DFT results

PET-OMat-S (machine-learned potential) gives Hf2VO6 in P-3m1 a unit-cell volume of 93.33 Å³ and a number of atoms in the cell of 9.
r2SCANh predicts that LiLu2NbO6 in R3 has a cell volume V (hexagonal axes) of 375.0 Å³ and a number of formula units Z of 3.
HSEsol gives TaRu₅Si₄ in P4/mmm, No. 123 a volume of the unit cell of 126.2 Å³, a number of formula units Z of 1 and a volume per atom of 12.62 Å³.
PBEsol gives 2H-CuAlO₂ a volume of the unit cell (8 atoms) of 79.62 Å³.
r2SCAN gives Sn₂GeO₆ in Pbcn, No. 60 a cell volume of 392.8 Å³ and a number of formula units Z of 4.
rigid-ion Morse (force field) gives BaSc₂ZrO₆ in P4/mmm, No. 123 a volume of the unit cell (Z = 1) of 131.5 Å³.
PBEsol gives WSn₂ in P6₂22, No. 180 a cell volume (9 atoms) of 175.2 Å³ and a volume per atom of 19.47 Å³.
PBEsol gives SnZrTi₂O₈ in P422, No. 89 a unit cell volume (Z = 1) of 125.1 Å³.
rev-vdW-DF2 predicts that VW₃S₂Se₆ in P6̄m2, No. 187 has a unit cell volume of 237.5 Å³ and a number of formula units Z of 1.
PBE predicts that Sr2HgP2 in Ibam has a cell volume (Z = 4) of 559.1 Å³.
PBEsol gives Mg₂NbPb in C2/m, No. 12 a unit cell volume of 160.2 Å³, a number of atoms in the cell of 8 and a volume per atom of 20.02 Å³.
HSE06 gives Sc₂MoO₅ in C2/m, No. 12 a cell volume V of 364.8 Å³ and a number of atoms in the cell of 32.